Calculated properties

Compound  Space group  Theory  Result
Bi3In12Ag  P4/mmm, tetragonal  r²SCAN  unit cell volume (Z = 1) 436.8 Å³
AlZnAgTi  F-43m, cubic  AM05  unit cell volume (16 atoms) 247.3 Å³
C6H14N2Te10  P-1, triclinic  rVV10  volume of the conventional unit cell 573.5 Å³; number of atoms in the cell 32
ruarsite (RuAsS)  P21/c  HSE06  cell volume (12 atoms) 190.9 Å³